r²SCAN run on LaMg3 (Fm-3m) finished: heat capacity at constant volume (50 K) = 28.8 J/(mol K), heat capacity at constant volume (100 K) = 64.4 J/(mol K), heat capacity at constant volume (200 K) = 88.4 J/(mol K), heat capacity at constant volume (298 K) = 94.4 J/(mol K), heat capacity at constant volume (600 K) = 98.4 J/(mol K), heat capacity at constant volume (1000 K) = 99.2 J/(mol K)
r2SCAN+U run on Sr2YMoO6 double perovskite finished: heat capacity at constant volume (50 K) = 40 J/(mol K), heat capacity at constant volume (100 K) = 99 J/(mol K), heat capacity at constant volume (200 K) = 171 J/(mol K), heat capacity at constant volume (298 K) = 204 J/(mol K), heat capacity at constant volume (600 K) = 236 J/(mol K), heat capacity at constant volume (1000 K) = 244 J/(mol K)
r²SCAN run on Sr2InNbO6 (P21/c) finished: heat capacity at constant volume (50 K) = 39 J/(mol K), heat capacity at constant volume (100 K) = 98 J/(mol K), heat capacity at constant volume (200 K) = 170 J/(mol K), heat capacity at constant volume (298 K) = 203 J/(mol K), heat capacity at constant volume (600 K) = 235 J/(mol K), heat capacity at constant volume (1000 K) = 244 J/(mol K)
r2SCAN+rVV10 run on Na2Al2TeS3 (C2) finished: heat capacity at constant volume (50 K) = 54.4 J/(mol K), heat capacity at constant volume (100 K) = 107.2 J/(mol K), heat capacity at constant volume (200 K) = 158.4 J/(mol K), heat capacity at constant volume (298 K) = 177.6 J/(mol K), heat capacity at constant volume (600 K) = 193.6 J/(mol K), heat capacity at constant volume (1000 K) = 197.6 J/(mol K)
r2SCAN+rVV10 run on CH6N2 (P21/c) finished: heat capacity at constant volume (50 K) = 18.9 J/(mol K), heat capacity at constant volume (100 K) = 38.7 J/(mol K), heat capacity at constant volume (200 K) = 59.4 J/(mol K), heat capacity at constant volume (298 K) = 74.7 J/(mol K), heat capacity at constant volume (600 K) = 121.5 J/(mol K), heat capacity at constant volume (1000 K) = 160.2 J/(mol K)
r²SCAN run on Zr3Fe (C2/m) finished: heat capacity at constant volume (50 K) = 34.4 J/(mol K), heat capacity at constant volume (100 K) = 71.6 J/(mol K), heat capacity at constant volume (200 K) = 91.2 J/(mol K), heat capacity at constant volume (298 K) = 96.0 J/(mol K), heat capacity at constant volume (600 K) = 98.8 J/(mol K), heat capacity at constant volume (1000 K) = 99.6 J/(mol K)
r²SCAN run on Hf5CuSb3 (P63/mcm) finished: heat capacity at constant volume (50 K) = 87.3 J/(mol K), heat capacity at constant volume (100 K) = 167.4 J/(mol K), heat capacity at constant volume (200 K) = 207.9 J/(mol K), heat capacity at constant volume (298 K) = 216.9 J/(mol K), heat capacity at constant volume (600 K) = 222.3 J/(mol K), heat capacity at constant volume (1000 K) = 224.1 J/(mol K)
r2SCAN+U run on KFeCl3 (Pnma) finished: heat capacity at constant volume (50 K) = 42.0 J/(mol K), heat capacity at constant volume (100 K) = 85.5 J/(mol K), heat capacity at constant volume (200 K) = 112.0 J/(mol K), heat capacity at constant volume (298 K) = 118.5 J/(mol K), heat capacity at constant volume (600 K) = 123.0 J/(mol K), heat capacity at constant volume (1000 K) = 124.0 J/(mol K)
r2SCAN+U run on CoNbO4 (C2/m) finished: heat capacity at constant volume (50 K) = 7.8 J/(mol K), heat capacity at constant volume (100 K) = 33.0 J/(mol K), heat capacity at constant volume (200 K) = 78.6 J/(mol K), heat capacity at constant volume (298 K) = 105.0 J/(mol K), heat capacity at constant volume (600 K) = 135.0 J/(mol K), heat capacity at constant volume (1000 K) = 144.0 J/(mol K)
r²SCAN run on Ca3AlAs3 (Pnma) finished: heat capacity at constant volume (50 K) = 45.5 J/(mol K), heat capacity at constant volume (100 K) = 107.8 J/(mol K), heat capacity at constant volume (200 K) = 151.2 J/(mol K), heat capacity at constant volume (298 K) = 163.1 J/(mol K), heat capacity at constant volume (600 K) = 171.5 J/(mol K), heat capacity at constant volume (1000 K) = 173.6 J/(mol K)
r²SCAN run on EuB2O4 (Pbcn) finished: heat capacity at constant volume (50 K) = 25.9 J/(mol K), heat capacity at constant volume (100 K) = 53.2 J/(mol K), heat capacity at constant volume (200 K) = 84.7 J/(mol K), heat capacity at constant volume (298 K) = 106.4 J/(mol K), heat capacity at constant volume (600 K) = 143.5 J/(mol K), heat capacity at constant volume (1000 K) = 161.0 J/(mol K)
r²SCAN run on Na6Be8O11 (P-1) finished: heat capacity at constant volume (50 K) = 60 J/(mol K), heat capacity at constant volume (100 K) = 160 J/(mol K), heat capacity at constant volume (200 K) = 310 J/(mol K), heat capacity at constant volume (298 K) = 410 J/(mol K), heat capacity at constant volume (600 K) = 545 J/(mol K), heat capacity at constant volume (1000 K) = 592 J/(mol K)
r²SCAN run on Li2ZnW2O8 (P-1) finished: heat capacity at constant volume (50 K) = 34 J/(mol K), heat capacity at constant volume (100 K) = 92 J/(mol K), heat capacity at constant volume (200 K) = 187 J/(mol K), heat capacity at constant volume (298 K) = 239 J/(mol K), heat capacity at constant volume (600 K) = 296 J/(mol K), heat capacity at constant volume (1000 K) = 313 J/(mol K)
r²SCAN run on scandium oxyorthosilicate (Sc2SiO5) (I41/amd) finished: heat capacity at constant volume (50 K) = 13.6 J/(mol K), heat capacity at constant volume (100 K) = 48.8 J/(mol K), heat capacity at constant volume (200 K) = 106.4 J/(mol K), heat capacity at constant volume (298 K) = 139.2 J/(mol K), heat capacity at constant volume (600 K) = 178.4 J/(mol K), heat capacity at constant volume (1000 K) = 191.2 J/(mol K)
r2SCAN+rVV10 run on SrAu2Te2 (P-3m1) finished: heat capacity at constant volume (50 K) = 76.5 J/(mol K), heat capacity at constant volume (100 K) = 107.0 J/(mol K), heat capacity at constant volume (200 K) = 119.5 J/(mol K), heat capacity at constant volume (298 K) = 122.5 J/(mol K), heat capacity at constant volume (600 K) = 124.0 J/(mol K), heat capacity at constant volume (1000 K) = 124.5 J/(mol K)
r2SCAN+rVV10 run on CdS (P63mc) finished: heat capacity at constant volume (50 K) = 17.6 J/(mol K), heat capacity at constant volume (100 K) = 30.0 J/(mol K), heat capacity at constant volume (200 K) = 42.4 J/(mol K), heat capacity at constant volume (298 K) = 46.2 J/(mol K), heat capacity at constant volume (600 K) = 49.0 J/(mol K), heat capacity at constant volume (1000 K) = 49.6 J/(mol K) [experiment: CdS (wurtzite, P63mc): heat capacity 48.6 J/(mol K) (single crystal, 298 K)]